[DFT-r2SCAN] CaGaAl (P-6m2): net moment = 0.00 μB/formula unit
[DFT-r2SCAN] orthorhombic NaLaTcO₄ (#39): magnetic moment = 0.00 μB/formula unit
[DFT-HSE06] tetragonal Fe₂Ir₂Co₂GaSi (#115) (remark: another spin order may be lower): magnetic moment per formula unit = 10.87 μB
[LAK] hexagonal Fe₂SnSi (#187) (remark: another spin order may be lower): total spin moment = 4.39 μB/formula unit
[DFT-r2SCAN] monoclinic Ce₅Ti₂O₁₂ (#12) (remark: the magnetic order is undecided): net magnetic moment = 4.00 μB/formula unit
[DFT-PBEsol] ScRuAl2O6 (R3) (remark: another spin order may be lower): net magnetic moment per formula unit = 0.98 μB
[r²SCAN+D4] triclinic TaNbO₅ (#2): total magnetic moment = 0.00 μB per formula unit
[r²SCAN+U] Ba2MnF7 (P21/c) (remark: the magnetic order is undecided): net moment = 4.0 μB/formula unit